First-principles data

## YZnPO in R-3m, (10-11) surface, ending in Zn over P and O
r²SCAN results
change in distance of the outermost Zn atoms from the slab midplane on relaxation: -0.86 Å

## orthorhombic Cr2NiB2 in Immm
r²SCAN results
c-axis hole effective mass: 1.8 m₀
effective mass of holes in the a direction: 1.8 m₀
effective hole mass parallel to b: 3.7 m₀

## orthorhombic Sr3Rh2Sb3 in Cmcm
r2SCAN+rVV10 results
density of electronic states at ε_F: 0.58 per eV per atom

## monoclinic Pd4AuIn in C2/m, +0.8% biaxial strain in the (001) plane
GGA-PBEsol results
volume per atom: 15.7 Å3/atom